{"compound": "ordered HfSSe₀.₆Te₀.₄", "space_group": "Cm", "method": "r²SCAN+D3(BJ)", "cell volume [Å³]": 750.0, "number of atoms in the cell": 30}
{"compound": "BaReN3", "space_group": "Cmcm", "method": "DFT (r2SCAN)", "cell volume (Z = 4) [Å³]": 325.3}
{"compound": "gallium aluminum arsenide Ga₄Al₃As₇", "space_group": "R3m", "method": "PET-MAD-S 1.6 (machine-learned potential)", "cell volume (hexagonal axes, Z = 3) [Å³]": 959.8}
{"compound": "cobalt hafnium germanide Co₂HfGe₂", "space_group": "I4/mmm", "method": "DFT (r2SCAN)", "cell volume (10 atoms) [Å³]": 141.7}
{"compound": "calcium lutetium nickel phosphide Ca₂LuNi₇P₃", "space_group": "I4̄m2", "method": "hybrid DFT (HSE06)", "cell volume (Z = 2) [Å³]": 377.9, "volume per atom [Å³]": 14.53}
{"compound": "Sb2Se2Te", "space_group": "Cm", "method": "DFT (LDA)", "cell volume [Å³]": 280.2, "number of atoms in the cell": 10}
{"compound": "ordered KSn₀.₅Ge₀.₅Te₂", "space_group": "Fmm2", "method": "DFT (r2SCAN)", "cell volume (32 atoms) [Å³]": 1390, "volume per atom [Å³]": 43.43}
{"compound": "Ca-Y-Ir-Al compound CaYIr₂Al", "space_group": "C2", "method": "DFT (r2SCAN)", "cell volume [Å³]": 201.8, "number of formula units Z": 2}
{"compound": "iron aluminum silicide FeAlSi₂", "space_group": "Cmcm", "method": "DFT (r2SCAN)", "cell volume [Å³]": 204.7, "number of atoms in the cell": 16}
{"compound": "Zn8S3Se3Te2", "space_group": "P3m1", "method": "r²SCAN+D3(BJ)-ATM", "cell volume (16 atoms) [Å³]": 362.0}
{"compound": "YB3O6", "space_group": "Pbcn", "method": "r²SCAN+rVV10", "cell volume (Z = 4) [Å³]": 384.8, "volume per atom [Å³]": 9.620}
{"compound": "Ba₂Ag₂Bi₂Se₅S", "space_group": "Pm", "method": "hybrid DFT (HSE06)", "cell volume [Å³]": 345.1, "number of formula units Z": 1}
{"compound": "ordered Sn₀.₁₈₇₅Si₀.₃₁₂₅Ge₀.₅", "space_group": "R3m", "method": "DFT (r2SCAN)", "cell volume (hexagonal axes) [Å³]": 1150, "number of atoms in the cell": 48}
{"compound": "potassium tantalum niobium oxide K₂TaNbO₆", "space_group": "Fm3̄m", "method": "RPBE", "cell volume [Å³]": 533.7, "number of formula units Z": 4}
{"compound": "defect chalcopyrite HgIn₂Se₄", "method": "PET-OMAD-S (machine-learned potential)", "cell volume [Å³]": 395.2, "number of formula units Z": 2, "volume per atom [Å³]": 28.23}
{"compound": "ZrSi₂GeO₈", "space_group": "P2/m", "method": "MACE-MPA-0 (machine-learned potential)", "cell volume (12 atoms) [Å³]": 115.8}